First-principles data

According to DFT-r2SCAN, LiMg2AlS4 [Pmn21] has a density of 2.05 g/cm³, an energy above competing phases of 11 meV/atom and a cohesive energy of 4.12 eV/atom. According to r²SCAN+rVV10, SrMn2P2 [Pnma] has a density of 4.29 g/cm³, an energy above competing phases of 43 meV/atom and a cohesive energy of 4.15 eV/atom. At the DFT-r2SCAN level, orthorhombic HfNbSb2Th2 [No. 71] shows a density of 10.41 g/cm³, an energy above competing phases of 81 meV/atom, a cohesive energy of 5.62 eV/atom and a states at Fermi level of 0.56 per eV per atom. At the DFT-r2SCAN level, tetragonal GaLu3Se2 [No. 139] shows a density of 8.98 g/cm³, an energy above competing phases of 45 meV/atom, a cohesive energy of 4.92 eV/atom and a states at Fermi level of 0.34 per eV per atom. At the DFT-r2SCAN level, Sc6Te2Se [C2/m] shows a density of 4.89 g/cm³, an energy above competing phases of 28 meV/atom, a cohesive energy of 4.47 eV/atom and a states at Fermi level of 0.59 per eV per atom. At the r²SCAN+rVV10 level, amorphous Si83Sr17 oxynitride with 67% N (remark: a learned potential made the glass) shows a density of 3.15 g/cm³. At the DFT-r2SCAN level, rhombohedral Mg3O6W [No. 146] shows a density of 5.58 g/cm³ and a cohesive energy of 5.78 eV/atom. According to DFT-r2SCAN, tetragonal As3SeZr2 [No. 99] has a density of 6.90 g/cm³, an energy above competing phases of 37 meV/atom, a cohesive energy of 4.83 eV/atom and a states at Fermi level of 0.20 per eV per atom. At the DFT-r2SCAN level, tetragonal CrO6PdTe [No. 102] shows a density of 6.45 g/cm³. At the r²SCAN+rVV10 level, amorphous Ge23Sb23Te54 (remark: a learned potential made the glass) shows a density of 5.72 g/cm³. According to DFT-r2SCAN, amorphous Al18Ti19W63 (remark: a learned potential made the glass) has a density of 13.260 g/cm³, a mean coordination of 12.64, a mean bond length of 2.865 Å and a formation energy of 0.187 eV/atom. At the DFT-r2SCAN level, tetragonal cesium monouranate (Cs2UO4) [No. 139] shows a density of 6.50 g/cm³, an energy above competing phases of -98 meV/atom and a cohesive energy of 5.44 eV/atom. When it is measured, the density is 6.59 g/cm³ (ceramic, 298 K, theoretical density from X-ray lattice parameters, spark plasma sintered sample, powder XRD). At the DFT-r2SCAN level, MgIn2O4 [Imma] shows a density of 6.02 g/cm³, an energy above competing phases of 33 meV/atom and a cohesive energy of 4.69 eV/atom. According to r²SCAN+U+rVV10, T-phase BFO has a density of 7.96 g/cm³ and an energy above competing phases of 24 meV/atom. When BiFeO3 (R3c) is measured, the density is 8.4 g/cm³. At the DFT (LDA) level, TaNb2Au [Cmmm] shows a density of 13.85 g/cm³, an energy above competing phases of 15 meV/atom and a states at Fermi level of 0.65 per eV per atom. At the r²SCAN+U level, tetragonal Ca5Cu8La3O16 [No. 123] shows a density of 5.74 g/cm³, an energy above competing phases of 71 meV/atom and a states at Fermi level of 0.14 per eV per atom.